Computed values

r²SCAN+D3(BJ) predicts that Sc2N (P63mc) has a density of electronic states g(E) within roughly 0.2 eV on either side of the Fermi level of 0.695 states/eV per atom.
BEEF-vdW gives MnRh2Ga (Fm-3m) (+1.5% uniaxial strain along [001]) a density of electronic states g(E) within roughly 0.2 eV on either side of the Fermi level of 0.691 states/eV per atom, a mean Fermi velocity ⟨vF⟩ of 2.374 10⁵ m/s, a spin polarization near EF of 73.41 %, a largest local magnetic moment (spin contribution) of 3.571 μB, a strain energy of 1.476 meV per atom and an axial stress under uniaxial loading (tensile positive) of 2.227 GPa.